Computed values

r2SCAN gives La2TiPt4Ge3 (P-4m2, no. 115) an energy above hull of 58 meV/atom, a cohesive energy of 5.73 eV/atom, a states at Fermi level of 0.64 per eV per atom, an unenhanced Sommerfeld coefficient of 15.0 mJ/(mol K²), a density of 11.23 g/cm³ and a formation energy with spin-orbit coupling of -1.032 eV/atom.
r2SCAN predicts that YPdBC (P4/nmm, no. 129) has an energy above hull of 52 meV/atom, a cohesive energy of 6.13 eV/atom, a states at Fermi level of 0.19 per eV per atom, an unenhanced Sommerfeld coefficient of 1.80 mJ/(mol K²) and a density of 6.67 g/cm³.
r2SCAN predicts that Ag4BrF3 (Cmmm) has an energy above hull of 36 meV/atom, a cohesive energy of 2.88 eV/atom, a states at Fermi level of 0.017 per eV per atom, an unenhanced Sommerfeld coefficient of 0.32 mJ/(mol K²) and a density of 7.01 g/cm³.
a learned potential, harmonic, on a structure that the potential relaxed and DFT didn't predicts that NiAl2Se (R-3m, no. 166) has a ratio of the lowest phonon gap's upper edge to its lower (1 if there is no gap) by a learned potential of 1, a zero-point energy by a learned potential of 39.5 meV per atom and a vibrational entropy at 298 K by a learned potential of 116.8 J/(mol K).